Calculated properties

Sr2TeI2 [P-3m1] was studied in DD-PBE0, where its theoretical bandgap equals 4.3 eV.